According to r2SCAN with HSE06 band edges, the interface between Hf₃Sc and amorphous hafnium oxide (remark: a learned potential made the glass; doubtful) has a p-type SBH of 4.39 eV.
According to r2SCAN with HSE06 band edges, Co on amorphous HfSiO4 (remark: a learned potential made the glass; doubtful) has a p-type SBH of 4.314 eV.
At the r2SCAN with HSE06 band edges level, the interface between crystalline Nb₃ScC₄ and amorphous hafnium oxide, interfacial oxygen 2 nm⁻² (remark: a learned potential made the glass; doubtful) shows a p-type SBH of 4.214 eV.
At the r2SCAN with hybrid band edges level, the amorphous La₀.₉Si₀.₁O₁.₅₅–4H-SiC interface (remark: a learned potential made the glass) shows a hole tunneling barrier of 1.887 eV.
According to r2SCAN with HSE06 band edges, the interface between calcium and amorphous hafnium oxide (remark: a learned potential made the glass; doubtful) has a p-type SBH of 4.649 eV.
At the r2SCAN with HSE06 band edges level, the interface between Ru₃Ba and amorphous alumina (remark: a learned potential made the glass; doubtful) shows a p-type SBH of 5.01 eV.
According to r2SCAN with HSE06 band edges, the interface between crystalline Pt₃Nb and amorphous zirconia, interfacial oxygen 7 nm⁻² (remark: a learned potential made the glass; doubtful) has a p-type SBH of 2.632 eV.
At the r2SCAN with hybrid band edges level, the amorphous AlDyO₃–gallium nitride interface (remark: a learned potential made the glass; 4f levels left out) shows a hole tunneling barrier of 1.42 eV.
At the r2SCAN with hybrid band edges level, the amorphous BeGeO₃–gallium nitride interface (remark: a learned potential made the glass) shows a hole tunneling barrier of 1.837 eV.
At the r2SCAN with HSE06 band edges level, the interface between Ta₃Sc and amorphous alumina (remark: a learned potential made the glass; doubtful) shows a p-type SBH of 4.829 eV.
At the r2SCAN with HSE06 band edges level, the interface between crystalline Zr₃TiN₄ and amorphous zirconia, interfacial oxygen 7 nm⁻² (remark: a learned potential made the glass; doubtful) shows a p-type SBH of 3.451 eV.
At the r2SCAN with HSE06 band edges level, the interface between lead and amorphous silica (remark: a learned potential made the glass; doubtful) shows a p-type SBH of 5.42 eV.
According to r2SCAN with HSE06 band edges, the interface between Co₃Ta and amorphous zirconia (remark: a learned potential made the glass; doubtful) has a p-type SBH of 3.803 eV.
At the r2SCAN+rVV10 with HSE06 band edges level, body-centered tetragonal indium(101)/rhombohedral bismuth selenide (0001) (remark: this method failed a lab check: a barrier's change between two metals on one substrate) shows a p-type SBH of 1.20 eV.
According to r2SCAN with HSE06 band edges, the interface between Be₃Ir and amorphous zirconia (remark: a learned potential made the glass; doubtful) has a p-type SBH of 4.157 eV.
According to r2SCAN with HSE06 band edges, crystalline NbTiN2 on amorphous ZrO2 with 2 O/nm² between them (remark: a learned potential made the glass; doubtful) has a p-type SBH of 3.79 eV.